Simulation summary

According to a learned potential, harmonic, on a structure that the potential relaxed and DFT didn't, trigonal Zn₂Fe(PO₄)₂ in P-3 has an edge ratio ν_high/ν_low of the lowest-lying vibrational band gap predicted by an ML potential (1 for a gapless spectrum) of 1.13, a zero-point vibrational energy (ZPVE) from a machine-learning interatomic potential of 87.4 meV/atom and a vibrational entropy at 298 K by a learned potential of 231 J/(mol K).
According to PBEsol, cubic SnCoGe in F-43m has a wavenumber of the lowest-lying optical phonon at the Brillouin zone centre (negative if imaginary) of 154.8 1/cm, a mean linear expansion coefficient α at 300 K of 13.53 ppm/°C, a Grüneisen constant γ at 300 K of 2.067, a CP(T = 300 K) of 74.16 J/(mol K) and an entropy (298.15 K) of 107.34 J/(mol K).
According to r2SCAN, tetragonal Sc₂FeRh₉ in P4/mmm has an energy above hull (E_hull) of 25 meV/atom, a cohesive energy (E_coh) of 5.60 eV per atom, a D(EF) of 0.84 per eV per atom, an unrenormalised electronic heat capacity coefficient of 23.6 mJ/(mol K²) and a theoretical density of 10.33 g cm⁻³.
At the r2SCAN level, PrLuO₃ perovskite shows a Cv(50 K) of 23.5 J/(mol K), a Cv(100 K) of 52.0 J/(mol K), a Cv(200 K) of 87.0 J/(mol K), a Cv(298 K) of 103.5 J/(mol K), a Cv(600 K) of 118.5 J/(mol K) and a Cv(1000 K) of 122.5 J/(mol K).
At the PBEsol+DMFT level, the (110) surface plane of tetragonal Fe₃AlSi₂ in P4/mmm (slab thickness = 5.8 Å) shows a Sommerfeld parameter γ of 42.726 mJ/(mol K²).
At the PBEsol+DMFT level, cubic RuCuAl₂ in Fm-3m shows a Sommerfeld parameter γ of 3.960 mJ/(mol K²).
According to r2SCAN, orthorhombic Ti₃Ru₄Ga in Pmmm has an energy above hull (E_hull) of 14 meV/atom, a cohesive energy (E_coh) of 6.03 eV per atom, a D(EF) of 0.32 per eV per atom, an unrenormalised electronic heat capacity coefficient of 6.08 mJ/(mol K²) and a theoretical density of 9.06 g cm⁻³.
At the PBEsol+DMFT level, tetragonal Zr₂MoSi₂ in P4/mbm (applied [110]–[001] shear of +5.4%) shows a Sommerfeld parameter γ of 4.170 mJ/(mol K²).
At the PBEsol+DMFT level, hexagonal NbS in P-6m2 shows a Sommerfeld parameter γ of 3.660 mJ/(mol K²).
At the r2SCAN level, monoclinic Tb₅S₇ in C2/m shows an energy above hull (E_hull) of 0.0 meV/atom, a D(EF) of 0.11 per eV per atom, an unrenormalised electronic heat capacity coefficient of 3.1 mJ/(mol K²) and a theoretical density of 6.10 g cm⁻³.
At the PBEsol+DMFT level, Co2SeS in P-3m1 shows a Sommerfeld parameter γ of 12.120 mJ/(mol K²).
According to PBEsol+DMFT, tetragonal Sc₂HfNbO in P4/mmm has a Sommerfeld parameter γ of 8.880 mJ/(mol K²).
According to r2SCAN+rVV10, orthorhombic Cs₃Fe₂S₄ in Pnma has a Cv(50 K) of 91.8 J/(mol K), a Cv(100 K) of 148.5 J/(mol K), a Cv(200 K) of 195.3 J/(mol K), a Cv(298 K) of 209.7 J/(mol K), a Cv(600 K) of 220.5 J/(mol K) and a Cv(1000 K) of 223.2 J/(mol K).
According to PBEsol+DMFT, cubic ScIrCoGe in F-43m (external pressure of 15 GPa) has a Sommerfeld parameter γ of 25.712 mJ/(mol K²).
According to PBEsol+DMFT, hexagonal Nb₅In in P-62m has a Sommerfeld parameter γ of 23.184 mJ/(mol K²).
According to r2SCAN+rVV10, LaY2As3 in P-3m1 has an energy above hull (E_hull) of 13 meV/atom, a cohesive energy (E_coh) of 5.50 eV per atom, a D(EF) of 0.07 per eV per atom, an unrenormalised electronic heat capacity coefficient of 1.02 mJ/(mol K²) and a theoretical density of 5.75 g cm⁻³.